Computed values

Within r²SCAN+U+rVV10, V3ICl7 (space group P3m1) is found to have a unit cell volume (11 atoms) of 275.1 Å³.
Within r2SCAN meta-GGA, NaCd₂InSeS₃ (space group Cm) is found to have a conventional cell volume of 429.5 Å³, a number of atoms in the cell of 16 and a volume per atom of 26.84 Å³.
Within HSE06 hybrid DFT, In₃Al₂P₅ (space group I4̄m2) is found to have a conventional cell volume of 468.5 Å³, a number of formula units Z of 2 and a volume per atom of 23.43 Å³.
AlPt5P (space group P4/mmm) was studied in r2SCAN meta-GGA, where its unit cell volume (7 atoms) equals 104.6 Å³ and its volume per atom equals 14.95 Å³.
BAlP2 (space group P-4m2) was studied in DFT (PBEsol), where its volume of the conventional unit cell (4 atoms) equals 62.82 Å³.
Within EAM (force field), TiW₂Al₉ (space group Fmmm) is found to have a unit-cell volume (Z = 4) of 805.6 Å³.
HgCdZnTe3 (space group P3m1) was studied in SevenNet-0+D3(BJ) (machine-learned potential), where its unit cell volume equals 194.9 Å³ and its number of atoms in the cell equals 6.
Within r²SCAN+rVV10, Ta₆TeSe₂ (space group C2/m) is found to have a unit-cell volume of 722.5 Å³ and a number of formula units Z of 4.
Within DFT (PBEsol), LiZr₃Pd₂N (space group Fd3̄m) is found to have a unit-cell volume (112 atoms) of 1724 Å³.
Within r2SCAN meta-GGA, NaLiGeO₃ (space group P2₁) is found to have a cell volume V of 144.6 Å³ and a number of formula units Z of 2.
Within r2SCAN meta-GGA, ZrSnF₆ (space group Fm3̄m) is found to have a unit cell volume (Z = 4) of 688.3 Å³.
TiInC (space group P4/nmm) was studied in r2SCAN meta-GGA, where its conventional cell volume (6 atoms) equals 95.82 Å³.
Within HSE06 hybrid DFT, Ti₂Al (space group I4/mmm) is found to have a unit cell volume (Z = 2) of 98.50 Å³.
Within SevenNet-0 (machine-learned potential), SnCSi (space group P3m1) is found to have a unit cell volume of 104.0 Å³ and a number of formula units Z of 2.
S4N2 (space group P42nm) was studied in r2SCAN meta-GGA, where its conventional cell volume (24 atoms) equals 506.4 Å³.
Sn₃C₂Ge (space group P3m1) was studied in MACE-MPA-0 (machine-learned potential), where its unit cell volume equals 120.2 Å³ and its number of formula units Z equals 1.
Within SevenNet-l3i5+D3(BJ) (machine-learned potential), LaLuAl₂O₆ (space group P4/mmm) is found to have a volume of the unit cell of 103.0 Å³, a number of formula units Z of 1 and a volume per atom of 10.30 Å³.
Within TM, TiVCo₂Sb₂ (space group P4̄m2) is found to have a unit-cell volume (6 atoms) of 97.19 Å³.
Within vdW-DF-C09, NaCl-type tin arsenide is found to have a volume of the unit cell (8 atoms) of 193.4 Å³.
Within rMS-RPBEl, AgMnS2 (space group P63/mmc) is found to have a cell volume V (Z = 2) of 144.2 Å³.
NaCaP (space group P6̄2m) was studied in r2SCAN meta-GGA, where its volume of the unit cell (Z = 3) equals 203.8 Å³ and its volume per atom equals 22.65 Å³.
Ag₂₄Mg₇InF₄₈ (space group P1̄) was studied in r2SCAN meta-GGA, where its conventional cell volume (Z = 1) equals 1070 Å³.
Within PET-MAD-S 1.6 (machine-learned potential), Si₄CSn₃ (space group Pm) is found to have a unit cell volume (8 atoms) of 181.8 Å³.
Mg₂CuGaSe₄ (space group I4̄) was studied in r²SCAN+D3(BJ), where its conventional cell volume equals 378.8 Å³, its number of atoms in the cell equals 16 and its volume per atom equals 23.68 Å³.